Simulation summary

formula  symmetry  case  method  remark  result
Ga₂GeMgN₄  I4̄2m  -  G0W0@r2SCAN (with r2SCAN's spin-orbit coupling added)  -  calculated excess of the least direct gap over the band gap by G0W0 with spin-orbit coupling 0.00 eV
CaNi₂P₂Sr  P3̄m1  -  r2SCAN  -  quadrupole coupling size (Ca) 1.34 MHz; highest NQR line (Ca) 0.288 MHz
Nb₈O₁₄Sr  Pbam  -  HSE06+SOC  -  undoped carriers of each sign (600 K) 6.7e+16 per cm³; undoped carriers of each sign (900 K) 2.2e+18 per cm³
CrSO₄·5H₂O  P1̄  -  HSE06  -  electronic permittivity 2.34; refractive index 1.53; birefringence 0.026; reflectance below the gap 0.044; electronic polarisability 13.3 Å³ per formula unit
CsSmSiS4  P212121  interstitial P  r2SCAN+rVV10  with one S atom pushed out of its site, with the framework broken  binding energy of one added P atom -2.16 eV
Cs2CdP2O7  Pnma  -  r2SCAN shifted to the HSE06 gap  -  onset of direct absorption at 1 per μm 6.11 eV; calculated onset above band gap 0.79 eV; onset of direct absorption at 10 per μm 7.19 eV; direct absorption at 589 nm 0.00 per μm; efficiency of an ideal solar cell 0.5 μm thick by direct absorption 0.0 %
BiCuO₂  P6₃/mmc  in the YCuO₂ lattice  PBEsol  -  lowest optical phonon at the zone centre (negative if imaginary) -31.91 cm⁻¹
Ca₂GeP₃Rh₄  P4̄m2  -  r2SCAN  -  shear modulus 54.9 GPa; Young's modulus 146 GPa; Poisson ratio 0.33; density 6.68 g/cm³; hydrostatic bulk modulus 146 GPa; universal anisotropy index 0.13